Calculated properties

| compound | symmetry | case | theory | result |
|---|---|---|---|---|
| tetragonal CdZnGe2As4 | I-4 | - | r2SCAN meta-GGA | electrons per atom (filled shells, Ge 4p) 2.4; electrons per atom (filled shells, As 4s) 1.7; band centre from the valence band top (filled shells, As 4s) -10.96 eV; electrons per atom (filled shells, As 4p) 3.9; band centre from the valence band top (filled shells, As 4p) -2.90 eV |
| PdGe2 | Pnnm | - | GAM | density of states within about 0.2 eV of the Fermi level 0.367 states/eV per atom |
| orthorhombic iron cobalt aluminum boride (Fe2CoAl2B2) | Cmmm | - | r2SCAN meta-GGA | magnetic moment 0.0 μB per atom |
| orthorhombic chromium oxide (CrO3) | Ama2 | valence-band holes | r2SCAN + spin-orbit coupling | Seebeck coefficient at 300 K (doping 1e+18 per cm³) 740 μV/K; Seebeck coefficient at 300 K (doping 1e+19 per cm³) 541 μV/K; Seebeck coefficient at 300 K (doping 1e+20 per cm³) 343 μV/K; Seebeck coefficient at 300 K (doping 1e+21 per cm³) 150 μV/K |
| triclinic GaPOSeS2 | P1 | - | r2SCAN+D3(BJ) | electron effective mass 0.83 electron masses |
| monoclinic Fe6O7F5 | C2 | T = 600 K | r2SCAN+U | lattice thermal conductivity (a) 2.9 W/(m K); lattice thermal conductivity (b) 3.9 W/(m K); lattice thermal conductivity (c) 2.3 W/(m K) |
| La3ScIn2 | Ibam | - | r2SCAN meta-GGA | states at the Fermi level per eV per atom of its element (La 5d) 0.60; states at the Fermi level per eV per atom of its element (La 4f) 0.064; states at the Fermi level per eV per atom of its element (Sc 3d) 0.53; states at the Fermi level per eV per atom of its element (In 5s) 0.015; states at the Fermi level per eV per atom of its element (In 5p) 0.36 |
| NiAsP | P21/c | - | r2SCAN meta-GGA | interband ε2 (0.5 eV) 19; interband ε2 (0.75 eV) 12; interband ε2 (1 eV) 14; interband ε2 (1.25 eV) 24; interband ε2 (1.5 eV) 24; interband ε2 (2 eV) 31 |